Simulation summary

Calculations on tetragonal Ca2Ir4ZnGa3 (P-4m2) with r²SCAN yield a shear modulus of 31.6 GPa, a tensile modulus of 87.6 GPa, a Poisson ratio (ν) of 0.39, a calculated density of 10.3 g/cm³, a bulk modulus under hydrostatic loading of 127 GPa and a universal elastic anisotropy index of 0.93.